At the HSE06 level, RuV2O5 (C2/c, #15) shows a unit cell volume of 331.2 Å³ and a number of formula units Z of 4.

At the PBEsol level, LaYAl2O6 (P4/mmm) shows a unit cell volume (Z = 1) of 103.3 Å³.

According to r2SCAN+rVV10, Ga4Al2Te3S3 (Cmc21, #36) has a volume of the unit cell (48 atoms) of 1257 Å³.

According to HSE06, Y6Si3TeS2 (C2/m, #12) has a unit cell volume of 582.6 Å³ and a number of formula units Z of 2.

According to PBE, Mg2SO (P4/mmm, #123) has a unit-cell volume of 56.62 Å³ and a number of atoms in the cell of 4.

According to r2SCAN+D3(BJ)-ATM, Y2ZnGeO6 (R3, #146) has a unit-cell volume (hexagonal axes, 30 atoms) of 337.5 Å³.

According to PBEsol, In2PBr (Pmn21, #31) has a unit cell volume (8 atoms) of 213.0 Å³ and a volume per atom of 26.63 Å³.

According to r²SCAN, WPt4Al3 (P4/mmm, #123) has a unit cell volume (Z = 1) of 116.4 Å³ and a volume per atom of 14.55 Å³.

At the revTPSS level, B1 BaSe shows a volume of the unit cell of 291.7 Å³ and a number of atoms in the cell of 8.

According to r²SCAN, Tl2LiMnH6 (P-3m1, #164) has a unit cell volume of 128.9 Å³ and a number of atoms in the cell of 10.

At the PBEsol level, alpha-Ti shows a unit cell volume of 33.25 Å³ and a number of atoms in the cell of 2.

At the PET-OMAD-S (machine-learned potential) level, CdAgCu2 (P4/mmm) shows a cell volume V of 58.71 Å³ and a number of atoms in the cell of 4.

According to r2SCAN+rVV10, La4Te3S3 (Pmc21, #26) has a conventional cell volume of 586.6 Å³ and a number of formula units Z of 2.

According to SevenNet-0 (machine-learned potential), SrRhAs (P213, #198) has a unit cell volume (12 atoms) of 283.1 Å³.

According to PBE, VRuAs (Pnma, #62) has a unit cell volume (12 atoms) of 175.3 Å³.

At the MACE-MPA-0 (machine-learned potential) level, Y8CuAu5Zn2 (I4/mmm) shows a unit cell volume of 740.9 Å³ and a number of atoms in the cell of 32.

At the r2SCAN+rVV10 level, K2BaNiV2O8 (P-3m1, #164) shows a unit cell volume of 195.3 Å³, a number of formula units Z of 1 and a volume per atom of 13.95 Å³.

According to r²SCAN, Sr2Zn2ZrN4 (R-3m) has a unit cell volume (hexagonal axes) of 372.9 Å³, a number of atoms in the cell of 27 and a volume per atom of 13.81 Å³.

According to r2SCAN+rVV10, Cd4InGaAs2S4 (Cm, #8) has a unit-cell volume (24 atoms) of 601.4 Å³.

At the r²SCAN level, Ti2Nb5 (I4/mmm, #139) shows a volume of the unit cell (Z = 2) of 250.0 Å³ and a volume per atom of 17.86 Å³.

According to r2SCAN+rVV10, TiGeSe3 (P-1, #2) has a unit cell volume of 230.4 Å³ and a number of atoms in the cell of 10.

At the r²SCAN level, Ba2Zn2Ga (C2/m) shows a cell volume of 588.6 Å³ and a number of formula units Z of 4.

At the r2SCAN+U level, RuVF6 (P-1, #2) shows a volume of the conventional unit cell (Z = 1) of 98.80 Å³.

According to PBEsol, Lu2BiSbO6 (R3, #146) has a cell volume (hexagonal axes) of 459.9 Å³ and a number of formula units Z of 3.

At the r2SCAN+rVV10 level, rock-salt ZnO shows a unit cell volume (8 atoms) of 77.65 Å³ and a volume per atom of 9.707 Å³.

According to PBEsol, BaPdAlSi2 (I-4m2, #119) has a unit-cell volume of 195.0 Å³ and a number of atoms in the cell of 10.

According to PET-MAD-S 1.6 (machine-learned potential), GaAl3O6 (R3, #146) has a unit cell volume (hexagonal axes) of 263.9 Å³ and a number of formula units Z of 3.

At the PBEsol level, CoNi2RhAl4 (P4/mmm) shows a cell volume V (8 atoms) of 96.25 Å³.

At the PBEsol level, Ru3Co (P-6m2, #187) shows a unit cell volume (Z = 1) of 50.72 Å³ and a volume per atom of 12.68 Å³.

At the r²SCAN level, MgCu2Al (C2/m, #12) shows a volume of the unit cell of 110.3 Å³ and a number of atoms in the cell of 8.

At the PBEsol level, Ti3TaW4 (Cmm2) shows a unit cell volume (16 atoms) of 255.0 Å³ and a volume per atom of 15.94 Å³.

According to r²SCAN, Ga4N2PAs (P-42m) has a volume of the unit cell (8 atoms) of 127.5 Å³.